Computed values

[r2SCAN-L] CsCl-type CsAu (space group Pm-3m): cell volume V = 79.20 Å³, number of formula units Z = 1, volume per atom = 39.60 Å³
[HSE06] CuAgBa2P2 (space group P-6m2, hexagonal): cell volume V (6 atoms) = 149.9 Å³, volume per atom = 24.98 Å³
[vdW-DF2] C7H8N2O2 (space group P-1, triclinic): cell volume V = 369.3 Å³, number of atoms in the cell = 38
[PET-OMat-S (machine-learned potential)] Cu2ScMg (space group P6_3/mmc, hexagonal): cell volume V = 134.6 Å³, number of formula units Z = 2
[GGA-PBEsol] MgSnZn2Te4 (space group I-4): cell volume V = 526.9 Å³, number of atoms in the cell = 16, volume per atom = 32.93 Å³
[GGA-PBE] GaIn2As3 (space group C222_1, orthorhombic): cell volume V = 661.4 Å³, number of formula units Z = 4
[rev-vdW-DF2] 1T-TaS2: cell volume V = 57.26 Å³, number of atoms in the cell = 3
[r2SCAN+rVV10] Pd2NpSb (space group Cm, monoclinic): cell volume V = 335.7 Å³, number of formula units Z = 4, volume per atom = 20.98 Å³
[r2SCAN+U+rVV10] FeCs3Cl5 (space group Cmcm, orthorhombic): cell volume V (36 atoms) = 1104 Å³
[EAM (force field)] Pt2Fe7 (space group P-31m): cell volume V (Z = 1) = 107.1 Å³, volume per atom = 11.90 Å³
[rVV10] Bi2Sb2Se3Te3 (space group P2/m, monoclinic): cell volume V = 321.3 Å³, number of formula units Z = 1, volume per atom = 32.13 Å³
[r²SCAN] Nb4Ta4SiGe3 (space group Amm2): cell volume V = 410.9 Å³, number of atoms in the cell = 24
[optB86b-vdW] smithsonite (ZnCO3) (space group R-3c): cell volume V (hexagonal axes) = 283.8 Å³, number of atoms in the cell = 30, volume per atom = 9.460 Å³
[r²SCAN] Ta2NaRbO6 (space group R3m, rhombohedral): cell volume V (hexagonal axes) = 382.8 Å³, number of formula units Z = 3
[r2SCAN0] Rb3Ba2ReO12As2 (space group I4_1/acd, tetragonal): cell volume V = 2958 Å³, number of atoms in the cell = 160
[r²SCAN] Ca2Gd2O5 (space group Pbam): cell volume V = 527.0 Å³, number of atoms in the cell = 36
[r²SCAN] InNi4Sb (space group Cmcm, orthorhombic): cell volume V (24 atoms) = 336.7 Å³, volume per atom = 14.03 Å³
[r²SCAN] Ga2YLaO6 (space group Ibca, orthorhombic): cell volume V (Z = 16) = 2085 Å³
[r²SCAN] olivine-type SnMg2S4: cell volume V (28 atoms) = 612.4 Å³
[PET-OMat-S (machine-learned potential)] ordered NbAs0.5P0.5 (space group Imm2, orthorhombic): cell volume V = 136.1 Å³, number of atoms in the cell = 8
[r²SCAN] elpasolite AlKCs2F6 (space group Fm-3m, cubic): cell volume V = 697.2 Å³, number of formula units Z = 4
[HSE06+D3(BJ)] ordered HfTeSe0.5S3.5 (space group P1, triclinic): cell volume V = 272.1 Å³, number of atoms in the cell = 12
[r²SCAN] Fe2AlSi3 (space group P4/nmm): cell volume V (Z = 2) = 153.5 Å³
[LDA] ordered TaTiGe0.5Si0.5 (space group P4mm, tetragonal): cell volume V = 91.65 Å³, number of atoms in the cell = 6